DFT results

NaYSiS4 in P21/m was studied in DFT-HSE06, where its theoretical smallest valence-to-conduction band separation at the same k-point equals 3.57 eV and its theoretical band-gap energy (incl. SOC) equals 3.36 eV.
Within HSEsol, AgNiCoO4 in P21/m is found to have a theoretical smallest valence-to-conduction band separation at the same k-point of 1.65 eV, a volumetric mass density of 6.10 g/cm^3 and a ΔE vs. competing phases of 86 meV per atom.
Within DFT-HSE06, K2Ce2S5 in Cmce is found to have a theoretical smallest valence-to-conduction band separation at the same k-point of 1.46 eV, a theoretical band-gap energy (incl. SOC) of 1.30 eV and a theoretical spin-orbit-corrected direct band-gap energy of 1.30 eV.
In5SnSb3Te in P1 was studied in DFT-HSE06, where its theoretical smallest valence-to-conduction band separation at the same k-point equals 0.23 eV, its volumetric mass density equals 5.52 g/cm^3 and its ΔE vs. competing phases equals 11 meV per atom.
Within r2SCAN+rVV10, HgIn2Se3 in C2/m is found to have a theoretical smallest valence-to-conduction band separation at the same k-point of 1.56 eV.
Within DFT-HSE06, SrPt4As6 in C2/c is found to have a theoretical smallest valence-to-conduction band separation at the same k-point of 0.51 eV, a theoretical band-gap energy (incl. SOC) of 0.50 eV and a theoretical spin-orbit-corrected direct band-gap energy of 0.57 eV.
CaNiPd3O8 in R-3m was studied in r2SCAN+U, where its theoretical smallest valence-to-conduction band separation at the same k-point equals 1.69 eV.
Within DFT-HSE06, BaHfSe3 in C2221 is found to have a theoretical smallest valence-to-conduction band separation at the same k-point of 0.21 eV, a theoretical band-gap energy (incl. SOC) of 0.23 eV and a theoretical spin-orbit-corrected direct band-gap energy of 0.23 eV.